Simulation summary

At the r2SCAN+rVV10 level, CuSnP in P3m1 shows an energy of formation of 0.1 eV/atom.
According to r2SCAN, a random alloy of Co0.25Ni0.75Si in P213 has an energy of formation of -0.4 eV/atom.
According to r2SCAN, ordered NiIn₀.₅Al₀.₅ in P4/mmm has an energy of formation of -0.4 eV/atom.
At the r2SCAN+rVV10 level, Pd₂SnRuTe₆ in P2/m shows an energy of formation of -0.4 eV/atom.
At the PBE level, InBr in Cmcm shows an energy of formation of -0.7 eV/atom. Experiment gives InBr (Cmcm) a formation enthalpy of -175.3 kJ/mol (298.15 K).
At the PBEsol level, Zr6C2B in P-31m shows an energy of formation of -0.5 eV/atom.
At the rMS-RPBEl level, Au₅ZnAl₂ in Cmmm (remark: doubtful: it includes the strain energy of another functional's geometry) shows an energy of formation of -0.3 eV/atom.
At the SevenNet-0 (machine-learned potential) level, ordered AlSb₀.₂As₀.₈ in Immm shows an energy of formation of -0.2 eV/atom.
According to r2SCAN, MoH₂ in Fm-3m has an energy of formation of 0.1 eV/atom.
At the optB88-vdW level, Hg₂Zn₄S₅Se in R3m (remark: doubtful: it includes the strain energy of another functional's geometry) shows an energy of formation of -0.6 eV/atom.
At the r2SCAN level, Ba2Pd5B4 in C2/m shows an energy of formation of -0.4 eV/atom.
At the r2SCAN level, YRhPdSn in F-43m shows an energy of formation of -0.8 eV/atom.